DFT results

## CsCuO [Imma]
r²SCAN+rVV10 results
formation energy: -1.00 eV per atom

## GeS$_{2}$ [P4$_{2}$/nmc], two-dimensional crystal, 4 layers
PBE+D3 results
cleavage energy: 0.27 J/m²

## BiKS$_{2}$ [R$\bar{3}$m]
DFT-PBEsol results
lowest optical phonon at the zone centre (negative if imaginary): 73.19 cm⁻¹
mean lattice thermal conductivity at 300 K: 2.095 W/(m K)
lattice thermal conductivity across the c axis at 300 K: 2.450 W/(m K)
mean lattice thermal conductivity at 300 K with a single isotope of each element: 2.099 W/(m K)

## Bi$_{2}$Yb$_{2}$Li$_{5}$As [I4mm]
r²SCAN+rVV10 results
density: 6.96 g/cm³
energy above competing phases: 43 meV/atom
states at Fermi level: 0.08 per eV per atom

## ThOsC$_{6}$N$_{6}$ [P312]
r²SCAN+rVV10 results
formation energy: -0.18 eV per atom

## ZnLiPS$_{4}$ [I$\bar{4}$], at 4.5 GPa
DFT-PBEsol results
change in volume: -10.66 %

## SnP$_{3}$ [R$\bar{3}$m]
isotropic Eliashberg theory in PBEsol results
superconducting temperature by isotropic Eliashberg theory: 0.4 K

## ZrScN$_{2}$ [R$\bar{3}$m]
DFT-r2SCAN results
bulk modulus: 237 GPa

## SnV$_{3}$ [Pm$\bar{3}$n], on the lattice of V3Ge
optB86b-vdW results
magnetic moment: 0.00 μB per atom

## TaNaCs$_{2}$Te$_{4}$ [C2]
G₀W₀@r²SCAN results
calculated excess of the least direct gap over the band gap by G0W0, before the exciton: 0.07 eV

## AlInCO [P3m1], (11-20) surface, 6.9 Å film
DFT-PBEsol results
surface electron affinity: 4.76 eV

## Sm2O2(CN2) [P-3m1]
PBEsol, at 300 K with vibrations results
volume at 300 K with vibrations by PBEsol: 14.89 Å³ per atom